DFT-r2SCAN predicts that TiNi₄Ir (C2/m) has an incompressibility of 234 GPa.
DFT-PBEsol gives Hf₂In₂C (R3̄m) an incompressibility of 113 GPa.